When ZnBeVBO6 (space group C2) is calculated with r2SCAN, the volume is 10 Å³/atom.

When holes in Cs2NaBiCl6 (space group Fm-3m) is calculated with r²SCAN with spin–orbit coupling, the Seebeck coefficient at 900 K (doping 1e+18 per cm³) is 775 μV/K, the Seebeck coefficient at 900 K (doping 1e+19 per cm³) is 577 μV/K, the Seebeck coefficient at 900 K (doping 1e+20 per cm³) is 378 μV/K and the Seebeck coefficient at 900 K (doping 1e+21 per cm³) is 171 μV/K.

When orthorhombic Cs2TeS2 (space group Cmc2_1) is calculated with HISS (remark: without LO-TO splitting), the highest zone-center phonon frequency is 375 cm-1.

When cubic In8SbAs7 (space group F-43m) is calculated with r²SCAN+rVV10, the electrons per atom (filled shells, In 5s) is 1.1, the band centre from the Fermi level (filled shells, In 5s) is -5.92 eV, the electrons per atom (filled shells, In 5p) is 1.7, the electrons per atom (filled shells, Sb 5s) is 1.4, the band centre from the Fermi level (filled shells, Sb 5s) is -9.07 eV and the electrons per atom (filled shells, Sb 5p) is 3.6.

When a H monovacancy in triclinic C22H8F8 (space group P-1) (site 2i at 0.52 0.44 0.86, in the growth that favours it most) is calculated with r²SCAN+rVV10 with HSE06 band edges, the formation energy with Fermi level in mid gap is 1.81 eV.

We ran r²SCAN+rVV10 on cubic Rb2NaLuBr6 (space group Fm-3m) and found that its field gradient Vzz (Rb) is 0.00 ×10²¹ V/m², its field gradient Vzz (Na) is 0.00 ×10²¹ V/m², its field gradient Vzz (Lu) is 0.00 ×10²¹ V/m², its field gradient Vzz (Br) is 8.75 ×10²¹ V/m², its field gradient's asymmetry (Br) is 0.00 and its quadrupole coupling size (Br) is 65.3 MHz.

When rhombohedral SrMg2TeO6 (space group R-3) (at 7.5 GPa) is calculated with r2SCAN, the lattice constant a is 5.469 Å, the lattice constant c is 13.97 Å, the density is 4.953 g/cm³, the mean distance to the nearest neighbour is 1.974 Å, the shortest distance from Sr to its first shell of neighbours is 2.427 Å and the longest distance from Sr to its first shell of neighbours is 2.427 Å.

When tetragonal Mn5GeB2 (space group I4/mcm) is calculated with r2SCAN, the largest atomic moment is 2.65 μB, the magnetisation is 1.44 T, the size of the spin polarisation at Fermi level is 25 % and the lead of parallel spins over the best other order is 39 meV per magnetic atom.